[r2SCAN+rVV10] rhombohedral Pb3 Se8 Te1 [R-3m, No. 166]: volume of the unit cell (hexagonal axes) = 966.1 Å³, number of formula units Z = 3
[PBEsol] orthorhombic N4 Nb1 Zr3 [Pmm2, No. 25]: conventional cell volume (Z = 1) = 91.30 Å³
[LDA] orthorhombic Cd2 Mg2 S3 Te1 [Pmmm, No. 47]: unit cell volume = 163.3 Å³, number of formula units Z = 1
[r2SCAN] tetragonal B1 Ga1 N2 [P-4m2, No. 115]: unit cell volume = 33.70 Å³, number of atoms in the cell = 4
[PBEsol+U] orthorhombic Cu2 S1 [Cmcm, No. 63]: conventional cell volume = 192.0 Å³, number of atoms in the cell = 12
[r2SCAN+rVV10] Tl2Mg2S5 [P-3m1]: unit cell volume = 205.9 Å³, number of atoms in the cell = 9
[r2SCAN+SOC] monoclinic Au3 Br6 Cs1 Rb2 [C2/m, No. 12]: unit cell volume = 1251 Å³, number of atoms in the cell = 24
[r2SCAN] hexagonal Cu3 Li1 Zn2 [P-62m, No. 189]: cell volume V (Z = 1) = 73.62 Å³
[PBEsol] tetragonal Au2 La1 Rh1 [I4/mmm, No. 139]: unit cell volume = 152.7 Å³, number of formula units Z = 2, volume per atom = 19.09 Å³
[r2SCAN] delafossite InAgO2 [R-3m]: volume of the unit cell (hexagonal axes, Z = 3) = 177.7 Å³
[r2SCAN+rVV10] monoclinic Br2 Cl6 Cs1 [C2/c, No. 15]: unit cell volume (Z = 4) = 1095 Å³
[HSE06] trigonal Cu2 La1 O4 Sc1 [P-3m1, No. 164]: cell volume V (Z = 1) = 124.5 Å³
[r2SCAN+rVV10] triclinic C20H15OPS2 [P-1, No. 2]: cell volume V (Z = 2) = 815.1 Å³, volume per atom = 10.45 Å³
[r2SCAN] hexagonal C1 In1 N1 Y3 [P6_3mc, No. 186]: conventional cell volume = 241.2 Å³, number of formula units Z = 2
[PBEsol] monoclinic C1 N4 Ta2 V3 [Cm, No. 8]: cell volume (Z = 2) = 189.1 Å³
[r2SCAN] A15 Ta3Ge: unit-cell volume (Z = 2) = 136.7 Å³
[PBEsol] rhombohedral La1 Mg1 Pd2 [R-3m, No. 166]: cell volume V (hexagonal axes, 12 atoms) = 252.7 Å³
[PBEsol] cubic Al1 Nb6 Sb1 [Pm-3, No. 200]: unit-cell volume = 140.2 Å³, number of atoms in the cell = 8
[PBE] tetragonal C1 Hf1 N2 Ti2 [I4/mmm, No. 139]: conventional cell volume (12 atoms) = 128.0 Å³, volume per atom = 10.67 Å³
[WC] Ni [Fm-3m]: unit-cell volume = 41.90 Å³, number of atoms in the cell = 4
[PET-OMat-S (machine-learned potential)] trigonal As1 Ga1 In1 N1 [P3m1, No. 156]: unit-cell volume (4 atoms) = 78.68 Å³
[r2SCAN+U] trigonal Fe2 Ni6 O9 [P-31m, No. 162]: volume of the unit cell = 164.1 Å³, number of atoms in the cell = 17
[r2SCAN+U] triclinic Fe1 O1 [P-1, No. 2]: unit-cell volume = 625.8 Å³, number of formula units Z = 30, volume per atom = 10.43 Å³
[HSE06] Rb2BaPb2UO9 [P-3c1]: unit cell volume (Z = 2) = 465.6 Å³, volume per atom = 15.52 Å³
[r2SCAN] Rb3IrF6 [C2/m]: conventional cell volume = 377.8 Å³, number of formula units Z = 2
[PBE] tetragonal N2 Sc1 Ti1 [P4/mmm, No. 123]: unit-cell volume = 41.71 Å³, number of atoms in the cell = 4
[HSE12s] rhombohedral Pd6 Ta7 [R-3m, No. 166]: volume of the conventional unit cell (hexagonal axes) = 639.2 Å³, number of formula units Z = 3
[LDA] trigonal C1 Cd1 Se1 Zr1 [P3m1, No. 156]: cell volume V = 85.01 Å³, number of atoms in the cell = 4
[r2SCAN] rhombohedral ordered In0.8Al0.2As0.2Sb0.8 [R3m, No. 160]: cell volume (hexagonal axes, 30 atoms) = 979.9 Å³
[vdW-DF3-opt1] monoclinic ordered PdGe0.5Si0.5 [P2_1, No. 4] (remark: doubtful: it relaxed to a cell whose proportions differ from the given one's by over 8%): unit cell volume (8 atoms) = 121.7 Å³
[r2SCAN] monoclinic Pd1 Pt8 W2 [C2/m, No. 12]: volume of the unit cell = 335.9 Å³, number of atoms in the cell = 22, volume per atom = 15.27 Å³
[MS2] hexagonal Ba1 Li1 Sb1 [P6_3/mmc, No. 194]: volume of the unit cell (6 atoms) = 189.0 Å³